Simulation summary

r²SCAN+rVV10 gives Tl2TeAt4 in I4/mmm a number of 6s electrons per thallium atom in filled states of 2.0, a Tl 6s-band center vs. VBM (occupied states) of -4.87 eV, a number of 6p electrons per thallium atom in filled states of 1.0, a number of 5s electrons per tellurium atom in filled states of 2.0, a Te 5s-band center vs. VBM (occupied states) of -10.70 eV and a number of 5p electrons per tellurium atom in filled states of 3.9.

r²SCAN+rVV10 predicts that BiRaO2Br in Cmcm has a number of 4p electrons per bromine atom in filled states of 5.7 and a Br 4p-band center vs. VBM (occupied states) of -1.88 eV.

r²SCAN+rVV10 predicts that SrC in C2/m has a number of 2p electrons per carbon atom in filled states of 3.4 and a DOS-weighted average of E − EF over occupied C 2p states of -4.60 eV.

r²SCAN predicts that GaCo3V2 in Cmmm has a number of 3d electrons per vanadium atom in filled states of 3.9, a DOS-weighted average of E − EF over occupied V 3d states of -2.31 eV, a number of 3d electrons per cobalt atom in filled states of 7.8, a DOS-weighted average of E − EF over occupied Co 3d states of -2.61 eV, a number of 4s electrons per gallium atom in filled states of 1.2 and a DOS-weighted average of E − EF over occupied Ga 4s states of -7.66 eV.

r²SCAN gives InCuTeO6 in P42nm a number of 3d electrons per copper atom in filled states of 8.9, a Cu 3d-band center vs. VBM (occupied states) of -3.60 eV, a number of 5s electrons per indium atom in filled states of 0.5, an In 5s-band center vs. VBM (occupied states) of -5.49 eV, a number of 5p electrons per indium atom in filled states of 0.7 and an In 5p-band center vs. VBM (occupied states) of -3.86 eV.

r²SCAN gives Bi9Ba11O30 in P-1 a number of 2p electrons per oxygen atom in filled states of 5.1 and a DOS-weighted average of E − EF over occupied O 2p states of -2.64 eV.

r²SCAN gives Ni2SrSi2 in Cmcm a number of 3d electrons per nickel atom in filled states of 8.9, a DOS-weighted average of E − EF over occupied Ni 3d states of -2.43 eV, a number of 3p electrons per silicon atom in filled states of 3.2 and a DOS-weighted average of E − EF over occupied Si 3p states of -3.31 eV.

r²SCAN+rVV10 predicts that InScSrBr6 in P-31c has a number of 3d electrons per scandium atom in filled states of 1.5, a number of 5s electrons per indium atom in filled states of 1.9, an In 5s-band center vs. VBM (occupied states) of -2.36 eV, a number of 5p electrons per indium atom in filled states of 0.8, a number of 4p electrons per bromine atom in filled states of 5.5 and a Br 4p-band center vs. VBM (occupied states) of -2.62 eV.

r²SCAN predicts that Ba6IrAg2Au in P21/c has a number of 5p electrons per barium atom in filled states of 6.0, a DOS-weighted average of E − EF over occupied Ba 5p states of -14.20 eV, a number of 5d electrons per iridium atom in filled states of 8.9, a DOS-weighted average of E − EF over occupied Ir 5d states of -1.94 eV, a number of 4d electrons per silver atom in filled states of 9.9 and a DOS-weighted average of E − EF over occupied Ag 4d states of -4.74 eV.

r²SCAN+rVV10 predicts that C8H6BrN3O2 in P-1 has a number of 2p electrons per nitrogen atom in filled states of 3.4, a N 2p-band center vs. VBM (occupied states) of -5.53 eV, a number of 4p electrons per bromine atom in filled states of 5.0 and a Br 4p-band center vs. VBM (occupied states) of -2.60 eV.

r²SCAN predicts that Li4GdOsO6 in C2 has a number of 2p electrons per oxygen atom in filled states of 5.0 and an O 2p-band center vs. VBM (occupied states) of -3.24 eV.

r²SCAN gives Ir2Hf2La in I4/mmm a number of 5d electrons per lanthanum atom in filled states of 2.1, a DOS-weighted average of E − EF over occupied La 5d states of -2.25 eV, a number of 4f electrons per lanthanum atom in filled states of 0.2, a DOS-weighted average of E − EF over occupied La 4f states of -1.96 eV, a number of 5d electrons per hafnium atom in filled states of 3.0 and a DOS-weighted average of E − EF over occupied Hf 5d states of -2.46 eV.